Sc₃Rh₄Sb₃ (Imm2) / r2SCAN / cell volume V 377.2 Å³ / number of atoms in the cell 20
LaTaO₄ (Cmc2₁) / r2SCAN / cell volume V (24 atoms) 329.0 Å³
Na₁₀SrSn₁₂ (I-43m) / r2SCAN / cell volume V (Z = 2) 1428 Å³
CsSiO₆I (P312) / PBE0+SOC / cell volume V 142.7 Å³ / number of formula units Z 1
MgLaRhSi₂ (I-4m2) / r2SCAN / cell volume V (Z = 2) 188.6 Å³
Ba₂UZnO₆ (Fm-3m) / r2SCAN / cell volume V (Z = 4) 592.5 Å³
HfNbCN (R3m) / PET-OMat-S (machine-learned potential) / cell volume V (hexagonal axes) 140.0 Å³ / number of formula units Z 3
Li3Hg (Fm-3m) / PBEsol (remark: doubtful) / cell volume V (16 atoms) 267.8 Å³
MgZn₂O₃ (Cm) / PBEsol / cell volume V 284.5 Å³ / number of formula units Z 4
Sr₂SnTiO₆ (Fm-3m) / PBEsol / cell volume V (Z = 4) 504.5 Å³
Ag₃TiTe₄ (P-43m) / r2SCAN+rVV10 / cell volume V 255.8 Å³ / number of formula units Z 1 / volume per atom 31.98 Å³
MnCuBi (P4/nmm) / r2SCAN / cell volume V (6 atoms) 117.4 Å³
Ta₃Hf₄TiSi₈ (Pmm2) / r2SCAN+D3(BJ) / cell volume V 261.4 Å³ / number of atoms in the cell 16
TaAs (I4₁md) / TPSS / cell volume V 139.1 Å³ / number of atoms in the cell 8
LiYS2 (R-3m) / WC / cell volume V (hexagonal axes, Z = 3) 236.0 Å³
L12 Ag3Au (Pm-3m) / PBE / cell volume V (4 atoms) 71.92 Å³
Co₃S₄ (C2/m) / r2SCAN / cell volume V (14 atoms) 203.7 Å³
TaMoS₄ (P-6m2) / r2SCAN / cell volume V (6 atoms) 118.4 Å³
PdPtAgB (R3m) / r2SCAN / cell volume V (hexagonal axes) 172.1 Å³ / number of atoms in the cell 12 / volume per atom 14.34 Å³
B₂Al₂N₃P (Pmm2) / PET-OMAD-S (machine-learned potential) / cell volume V (Z = 1) 76.30 Å³ / volume per atom 9.538 Å³
Ti₂MoC (C2/m) / HISS / cell volume V (Z = 2) 103.6 Å³
cubic InAs (F-43m) / GFN1-xTB (tight binding) / cell volume V 225.3 Å³ / number of formula units Z 4
CoNi₄Zn₂Si₈ (I4/mmm) / PBEsol / cell volume V (Z = 2) 392.4 Å³
Ir6Rh6Ti3Al (Fmm2) / HSE06 / cell volume V (64 atoms) 887.6 Å³ / volume per atom 13.87 Å³